With PBE+D3(BJ), we obtain for B5 N6 Sb1 (No. 187) a volume of the unit cell (12 atoms) of 132.5 Å³.

Calculations on Ge3 Si1 Sn2 (No. 8) with PET-OMat-S (machine-learned potential) yield a volume of the unit cell of 325.3 Å³ and a number of formula units Z of 2.

With LAK, we obtain for inverse perovskite LiSrH3 (No. 221) a volume of the unit cell (Z = 1) of 55.62 Å³.

With hybrid DFT (HSE06), we obtain for rock-salt BaTe a volume of the unit cell (Z = 4) of 350.0 Å³ and a volume per atom of 43.75 Å³.

With DFT (r2SCAN), we obtain for Ba1 Bi2 Mn2 (No. 164) a volume of the unit cell (Z = 1) of 161.2 Å³ and a volume per atom of 32.24 Å³.

Calculations on Ta6 W1 Zr1 (No. 200) with DFT (r2SCAN) yield a volume of the unit cell of 149.0 Å³ and a number of formula units Z of 1.

Calculations on BaPbGe2O6 (P4/mmm) with DFT (r2SCAN) yield a volume of the unit cell of 116.7 Å³, a number of atoms in the cell of 10 and a volume per atom of 11.67 Å³.

With DFT (r2SCAN), we obtain for Ir3 O12 Ra4 Y1 (No. 166) a volume of the unit cell (hexagonal axes) of 910.2 Å³ and a number of atoms in the cell of 60.

Calculations on TiTa5Ni2 (P-4m2) with vdW-DF3-opt1 yield a volume of the unit cell of 125.9 Å³, a number of formula units Z of 1 and a volume per atom of 15.74 Å³.

With DFT (LDA), we obtain for beta-quartz SiO2 a volume of the unit cell (9 atoms) of 121.3 Å³.

With r2SCAN+rVV10, we obtain for As2 Ca1 Pd2 (No. 139) a volume of the unit cell of 186.8 Å³ and a number of formula units Z of 2.

With DFT (r2SCAN), we obtain for Rh2CuB (Cmcm) a volume of the unit cell (16 atoms) of 184.6 Å³.

With rev-vdW-DF2, we obtain for Pb1 S1 (No. 38) a volume of the unit cell of 345.3 Å³ and a number of formula units Z of 6.

With r2SCAN+D3(BJ), we obtain for Cu1 Ga1 I4 (No. 10) a volume of the unit cell (Z = 1) of 186.2 Å³ and a volume per atom of 31.03 Å³.

Calculations on Al4 Ni3 Pt1 (No. 229) with DFT (PBEsol) yield a volume of the unit cell of 199.9 Å³, a number of atoms in the cell of 16 and a volume per atom of 12.50 Å³.

With DFT (r2SCAN), we obtain for Ag2 Al5 Ga5 (No. 12) a volume of the unit cell of 417.4 Å³ and a number of formula units Z of 2.